r²SCAN gives defect chalcopyrite Al2HgS4 a max. longitudinal piezo coefficient e of 0.42 C/m², a longitudinal d_max of 7.0 pC/N, a maximum shear piezoelectric coefficient d of 12.4 pC/N, a magnitude of d_h of 0.0 pC/N, a maximum longitudinal piezoelectric voltage coefficient g_33* of 75.8 mV m/N and a max. thickness-mode k² of 2.3 %.

r²SCAN predicts that Ag2BiO3 in Pnn2 has a max. longitudinal piezo coefficient e of 1.56 C/m², a magnitude of d_h of 10.3 pC/N and a max. thickness-mode k² of 9.3 %.

r²SCAN predicts that Lu4Ba3O9 in No. 146 has a max. longitudinal piezo coefficient e of 0.57 C/m², a longitudinal d_max of 2.3 pC/N, a maximum shear piezoelectric coefficient d of 4.6 pC/N, a magnitude of d_h of 2.7 pC/N, a maximum longitudinal piezoelectric voltage coefficient g_33* of 12.4 mV m/N and a max. thickness-mode k² of 0.3 %.

r²SCAN gives cubic Hf3N4 in I-43d a max. longitudinal piezo coefficient e of 1.25 C/m², a longitudinal d_max of 5.9 pC/N, a maximum shear piezoelectric coefficient d of 10.2 pC/N, a magnitude of d_h of 0.0 pC/N, a maximum longitudinal piezoelectric voltage coefficient g_33* of 15.8 mV m/N and a max. thickness-mode k² of 1.2 %.

r²SCAN gives stibiocolumbite (NbSbO4) a max. longitudinal piezo coefficient e of 3.59 C/m², a longitudinal d_max of 46.4 pC/N, a maximum shear piezoelectric coefficient d of 109 pC/N, a magnitude of d_h of 51.9 pC/N, a maximum longitudinal piezoelectric voltage coefficient g_33* of 67.7 mV m/N and a max. thickness-mode k² of 17.6 %.

r²SCAN gives Ag2BaSiS4 in No. 23 a max. longitudinal piezo coefficient e of 0.04 C/m², a longitudinal d_max of 1.2 pC/N, a maximum shear piezoelectric coefficient d of 9.6 pC/N, a magnitude of d_h of 0.0 pC/N, a maximum longitudinal piezoelectric voltage coefficient g_33* of 12.2 mV m/N and a max. thickness-mode k² of 0.0 %.

r²SCAN gives NbNaKOF5 in No. 33 a max. longitudinal piezo coefficient e of 0.15 C/m², a longitudinal d_max of 5.6 pC/N, a maximum shear piezoelectric coefficient d of 9.0 pC/N, a magnitude of d_h of 3.5 pC/N, a maximum longitudinal piezoelectric voltage coefficient g_33* of 108 mV m/N and a max. thickness-mode k² of 1.1 %.

r2SCAN+U and HSE06 gives ferrous titanate in No. 1 a max. longitudinal piezo coefficient e of 0.46 C/m², a longitudinal d_max of 2.7 pC/N, a maximum shear piezoelectric coefficient d of 4.5 pC/N, a magnitude of d_h of 0.7 pC/N, a maximum longitudinal piezoelectric voltage coefficient g_33* of 14.9 mV m/N and a max. thickness-mode k² of 0.4 %.

r²SCAN predicts that ZnGaAlSe4 in I-4 has a max. longitudinal piezo coefficient e of 0.09 C/m², a longitudinal d_max of 1.2 pC/N, a maximum shear piezoelectric coefficient d of 2.3 pC/N, a magnitude of d_h of 0.0 pC/N, a maximum longitudinal piezoelectric voltage coefficient g_33* of 14.9 mV m/N and a max. thickness-mode k² of 0.1 %.

r2SCAN+rVV10 and r2SCAN predicts that SnGe3S4 in Pm has a max. longitudinal piezo coefficient e of 0.47 C/m², a longitudinal d_max of 10.8 pC/N, a maximum shear piezoelectric coefficient d of 14.8 pC/N, a magnitude of d_h of 12.5 pC/N, a maximum longitudinal piezoelectric voltage coefficient g_33* of 61.8 mV m/N and a max. thickness-mode k² of 2.4 %.

r2SCAN+rVV10 and r2SCAN predicts that Cd5Te4S in R3m has a max. longitudinal piezo coefficient e of 0.20 C/m², a longitudinal d_max of 4.0 pC/N, a maximum shear piezoelectric coefficient d of 5.9 pC/N, a magnitude of d_h of 0.9 pC/N, a maximum longitudinal piezoelectric voltage coefficient g_33* of 42.9 mV m/N and a max. thickness-mode k² of 0.6 %.

r2SCAN+rVV10 and r2SCAN gives wurtzite GaSb in P63mc a max. longitudinal piezo coefficient e of 0.29 C/m², a longitudinal d_max of 2.7 pC/N, a maximum shear piezoelectric coefficient d of 3.4 pC/N, a magnitude of d_h of 0.5 pC/N, a maximum longitudinal piezoelectric voltage coefficient g_33* of 19.6 mV m/N and a max. thickness-mode k² of 0.5 %.